Computed values

compound	case	method	remark	result
amorphous Hf2Si2O5N2	Ag on Si's site	DFT-HSE06	this method failed its lab check in oxides; a learned potential made the glass; the carrier often lies away from the defect	std. dev. of the -1/-2 charge transition level (above VBM, over sites) 0.45 eV; std. dev. of the -1/-3 charge transition level (above VBM, over sites) 0.19 eV
melt-quenched amorphous O-La (40 at.% La, balance O)	interstitial H	DFT-HSE06	this method failed its lab check; a learned potential made the glass	std. dev. of the +1/0 charge transition level (above VBM, over sites) 0.19 eV; std. dev. of the 0/-1 charge transition level (above VBM, over sites) 0.39 eV; std. dev. of the +1/-1 charge transition level (above VBM, over sites) 0.14 eV
melt-quenched amorphous SiN (atomic ratio Si:N = 42.9:57.1)	H incorporated on the N site	DFT-HSE06	this method failed its lab check in oxides; a learned potential made the glass; the carrier often lies away from the defect	std. dev. of the 0/-1 charge transition level (above VBM, over sites) 0.35 eV
amorphous Zr2Al2O7	P on Al's site	DFT-HSE06	this method failed its lab check; a learned potential made the glass; the carrier often lies away from the defect	std. dev. of the +2/+1 charge transition level (above VBM, over sites) 0.26 eV; std. dev. of the +1/0 charge transition level (above VBM, over sites) 0.56 eV